Ti2Nb4C3 (P-3m1) / PET-OMAD-S (machine-learned potential) / lowest Γ-point phonon frequency excluding acoustic modes (imaginary reported as negative): 44.67 1/cm
YPt2Ge (P63/mmc) / PET-OMat-S (machine-learned potential) / ΔE_f: -0.98 eV per atom
MnAuSe2 (R-3m) / r2SCAN with spin–orbit coupling / orbital moment of Mn for c-axis magnetisation: 0.035 μ_B / orbital moment μ_L of Se for spins parallel to the a axis: 0.004 μ_B
CuV8O20 (P2/m), double counting: following, bands: pbesol, kelvin: 600 / PBEsol+DMFT at 600 K / proportion of states on the magnetic ions at the poorer edge of the DMFT band gap, defined as 0 if the gap is absent or set by a broad band: 0.00 %